Compound, Symmetry, Theory, Result
Ba2SbI, #166, r2SCAN+rVV10, "unit cell volume (hexagonal axes, Z = 3) 542.2 Å³"
Sc2AsPSe6Te2, #1, DFT (PBEsol), unit cell volume (12 atoms) 323.7 Å³
MgCO3, Pnma, DFT (PBE), volume of the conventional unit cell 198.6 Å³; number of formula units Z 4
RbPb2Cl5, #14, PBE+D3, volume of the conventional unit cell 903.7 Å³; number of atoms in the cell 32; volume per atom 28.24 Å³
YCo2P2, I4/mmm, r2SCAN+rVV10, volume of the unit cell (10 atoms) 136.3 Å³; volume per atom 13.63 Å³
Y2OsNiSi3Ge, Pm, DFT (PBEsol), cell volume 136.7 Å³; number of formula units Z 1; volume per atom 17.08 Å³
Mg2Cu, #225, EAM (force field), volume of the unit cell (12 atoms) 270.4 Å³; volume per atom 22.53 Å³
Ru2RhNi2Ti5, #166, SevenNet-l3i5 (machine-learned potential), unit cell volume (hexagonal axes) 435.9 Å³; number of atoms in the cell 30; volume per atom 14.53 Å³